cubic Al20LaV2 (space group Fd-3m, no. 227); AM05; cell volume (184 atoms): 3030 Å³; volume per atom: 16.47 Å³
tetragonal Ge2Ni2Np (space group I4/mmm, no. 139); r2SCAN; cell volume V (10 atoms): 160.7 Å³; volume per atom: 16.07 Å³
monoclinic AuIr5 (space group P2/m, no. 10); OFR2; conventional cell volume (Z = 1): 87.71 Å³; volume per atom: 14.62 Å³
double perovskite Ba2ScTaO6 (space group Fm-3m); r2SCAN; unit cell volume: 558.8 Å³; number of atoms in the cell: 40
trigonal AlFeH6K (space group P312, no. 149); r2SCAN; cell volume V (Z = 1): 93.24 Å³
WMoN2 (space group P3m1); PBEsol; volume of the unit cell: 46.09 Å³; number of formula units Z: 1; volume per atom: 11.52 Å³
monoclinic La5Lu3O12 (space group Pm, no. 6); MACE-MPA-0+D3(BJ) (machine-learned potential); unit cell volume: 284.4 Å³; number of atoms in the cell: 20
Sc3MnNi2 (space group P4/mmm); PBEsol; unit cell volume (Z = 1): 92.30 Å³
CaCoS2 (space group Pmmn); r2SCAN; unit cell volume (Z = 2): 143.7 Å³
hexagonal HfSb5U3 (space group P6_3/mcm, no. 193); r²SCAN+rVV10; volume of the conventional unit cell (18 atoms): 465.5 Å³
Ru5Ir (space group R32); PBEsol; volume of the conventional unit cell (hexagonal axes): 241.8 Å³; number of formula units Z: 3; volume per atom: 13.43 Å³
tetragonal AgBa2Cl2O2 (space group I4/mmm, no. 139); r²SCAN+rVV10; cell volume: 294.6 Å³; number of atoms in the cell: 14
Li2CaSiO4 (space group P3121); PBEsol; volume of the unit cell: 254.6 Å³; number of formula units Z: 3
hexagonal Au2IrZn3Zr3 (space group P-62m, no. 189); HSE06; cell volume (9 atoms): 158.8 Å³
trigonal S4TiV (space group P-3m1, no. 164); PBE+D3(BJ); cell volume V: 101.7 Å³; number of atoms in the cell: 6; volume per atom: 16.96 Å³
tetragonal Cu2HgSe4Si (space group I-42m, no. 121); HSE06; unit cell volume (16 atoms): 364.7 Å³; volume per atom: 22.79 Å³
tetragonal Li9Y (space group P4/mmm, no. 123); r2SCAN; cell volume V: 220.3 Å³; number of atoms in the cell: 10; volume per atom: 22.03 Å³
tetragonal Al2MgSe4 (space group P-42m, no. 111); r²SCAN-L; unit-cell volume: 175.1 Å³; number of formula units Z: 1
rhombohedral BaCu3S3 (space group R-3, no. 148); r2SCAN; conventional cell volume (hexagonal axes, 42 atoms): 858.9 Å³; volume per atom: 20.45 Å³
rhombohedral FeMn2NiO6 (space group R3, no. 146); r2SCAN; unit cell volume (hexagonal axes, 30 atoms): 294.9 Å³
monoclinic O7Si2W (space group P2_1, no. 4); r²SCAN+rVV10; cell volume: 503.6 Å³; number of formula units Z: 4; volume per atom: 12.59 Å³
monoclinic Ag2InSbSe4 (space group C2, no. 5); HSE06; unit cell volume: 475.9 Å³; number of formula units Z: 2
monoclinic Au3Fe6IrRh2 (space group C2/m, no. 12); HSE06; unit-cell volume (24 atoms): 347.9 Å³
monoclinic Hf3S4Zr5 (space group Cm, no. 8); PET-OMat-S (machine-learned potential); unit cell volume: 479.3 Å³; number of atoms in the cell: 24
cubic CaLa3N (space group Pm-3m, no. 221); r²SCAN+rVV10; unit cell volume (5 atoms): 146.4 Å³; volume per atom: 29.29 Å³
tetragonal BeN2OZn3 (space group P4/mmm, no. 123); SevenNet-0 (machine-learned potential); volume of the conventional unit cell (Z = 1): 71.85 Å³; volume per atom: 10.26 Å³
CuLuS2 (space group R-3m); PBEsol; conventional cell volume (hexagonal axes, Z = 3): 210.1 Å³; volume per atom: 17.51 Å³
tetragonal AgPd3 (space group I4/mmm, no. 139); EAM (force field); unit cell volume (8 atoms): 121.3 Å³
cubic NS3Sc4 (space group Pm-3m, no. 221); PET-OMAD-S (machine-learned potential); cell volume V: 124.3 Å³; number of atoms in the cell: 8
half-Heusler NiSbTi; r2SCAN; unit cell volume (Z = 4): 207.5 Å³; volume per atom: 17.29 Å³
hexagonal Al3La2Si (space group P6/mmm, no. 191); r2SCAN; unit-cell volume: 292.8 Å³; number of formula units Z: 2; volume per atom: 24.40 Å³
Al3AsSb2 (space group P3m1); PBEsol; volume of the unit cell: 162.8 Å³; number of atoms in the cell: 6